DFT results

pyrophanite (MnTiO3) [No. 148] | rVV10 (remark: in its own antiferromagnetic order) | magnetic moment: 0.0 μ_B/atom
BaAl2Sn2 [No. 139] | PBEsol | lowest zone-centre optic mode frequency (negative when imaginary): 52.37 cm^-1 | phonon-limited basal-plane resistivity at 300 K: 38.03 μΩ cm | c-axis resistivity due to electron-phonon scattering at 300 K: 37.92 μΩ cm | electron-phonon coupling constant λ: 0.697 | electron mean free path λ (300 K): 5.986 nm
zircon-type HfSiO4, complex formed by a vacant oxygen site and a vacant hafnium site (Vac_O–Vac_Hf) | PBE0 (remark: the host may rearrange around v_Hf–v_O(+3); v_Hf–v_O(+3) may not be converged; the host may rearrange around v_Hf(+1)) | binding energy of the complex (Vac_Hf^+ + Vac_O^2+ ⇌ (Vac_Hf-Vac_O)^3+, energy cost of separating the pair): 1.38 eV
YSO [Cmce] | r2SCAN | atomic volume: 17 A^3/atom